* BaCu in P63/mmc: r2SCAN+rVV10 E_exf per unit area 38.8 meV Å⁻², layer exfoliation energy (ΔE_exf) 165 meV/atom, monolayer density of states at the Fermi level 0.89 per eV per atom, monolayer WF 2.84 eV, monolayer thickness between outermost atomic centers 4.12 Å
* ordered CaI1.5Cl0.5 in C2/m, monoclinic: r2SCAN+rVV10 E_exf per unit area 8.1 meV Å⁻², layer exfoliation energy (ΔE_exf) 45 meV/atom, monolayer ionization energy 7.04 eV, monolayer electron affinity 2.63 eV
* La2FeCo in R3m: r2SCAN+rVV10 E_exf per unit area 64.6 meV Å⁻², layer exfoliation energy (ΔE_exf) 228 meV/atom, monolayer density of states at the Fermi level 0.49 per eV per atom, monolayer WF 2.86 eV, net magnetisation M of the isolated layer 3.17 μB per formula unit
* PtSnTe4 in P2/m: r2SCAN+rVV10 E_exf per unit area 23.9 meV Å⁻², layer exfoliation energy (ΔE_exf) 116 meV/atom, E_exf (lower-energy stacking) 24.6 meV Å⁻²
* BiSbTe2S in R3m, rhombohedral: r2SCAN+rVV10 E_exf per unit area 19.1 meV Å⁻², IP of the freestanding monolayer 5.406 eV, net magnetic moment per unit area of a freestanding monolayer 0 μB per nm², calculated monolayer E_g,dir − E_g 0.27 eV, calculated ΔE_g (free-standing 1L − bulk) 0.59 eV
* CrTaSe4 in P2/m: r2SCAN+rVV10 E_exf per unit area 19.6 meV Å⁻², layer exfoliation energy (ΔE_exf) 70 meV/atom, E_exf (lower-energy stacking) 21.0 meV Å⁻², monolayer density of states at the Fermi level 0.14 per eV per atom, VB–CB overlap (monolayer) 0.24 eV
* distorted 1T-NbTe2: r2SCAN+D4 E_exf per unit area 23.7 meV Å⁻², exfoliation energy without dispersion correction 10.28 meV Å⁻²
* TiSeS in R3m, rhombohedral: r2SCAN+rVV10 E_exf per unit area 18.5 meV Å⁻², layer exfoliation energy (ΔE_exf) 65 meV/atom, E_exf (lower-energy stacking) 21.2 meV Å⁻², monolayer density of states at the Fermi level 0.13 per eV per atom, VB–CB overlap (monolayer) 0.06 eV
* Co2Te2BrCl in Pmm2, orthorhombic: r2SCAN+rVV10 E_exf per unit area 20.1 meV Å⁻², layer exfoliation energy (ΔE_exf) 61 meV/atom, electrostatic potential step across the monolayer 0.38 eV
* RhBa4Se in C2/m, monoclinic: r2SCAN+rVV10 E_exf per unit area 38.0 meV Å⁻², layer exfoliation energy (ΔE_exf) 235 meV/atom, E_exf (lower-energy stacking) 39.3 meV Å⁻², monolayer density of states at the Fermi level 0.74 per eV per atom, monolayer WF 2.65 eV
* GdI3 in C2/m, monoclinic: r2SCAN+rVV10 E_exf per unit area 11.2 meV Å⁻²
* Hf3SbS8 in R-3m, rhombohedral: r2SCAN+rVV10 E_exf per unit area 16.0 meV Å⁻², layer exfoliation energy (ΔE_exf) 63 meV/atom, E_exf (lower-energy stacking) 17.0 meV Å⁻², monolayer density of states at the Fermi level 0.14 per eV per atom, monolayer WF 6.01 eV
* NpHg2O4 in P-1, triclinic: r2SCAN+rVV10 E_exf per unit area 37.82 meV Å⁻²
* CaSeO3 in P21/c, monoclinic: r2SCAN+rVV10 E_exf per unit area 15.2 meV Å⁻², layer exfoliation energy (ΔE_exf) 40 meV/atom, E_exf (lower-energy stacking) 15.5 meV Å⁻², monolayer ionization energy 6.31 eV
* Nb4Si2S8Cl3F3 in R3m, rhombohedral: vdW-DF3-opt2 E_exf per unit area 8.8 meV Å⁻²
* Ir2La4I3 in P-3m1, trigonal: r2SCAN+rVV10 E_exf per unit area 15.08 meV Å⁻²